First-principles data

- IrCoGe2 [Fm-3m, #225]: DFT (PBEsol) elastic Debye temperature 248.8 K
- Sr3In9Ga2 [Immm, #71]: DFT (r2SCAN) colour CIELAB (L*) 84, colour CIELAB (a*) 0.00, colour CIELAB (b*) -2, colour CIELAB (C*) 3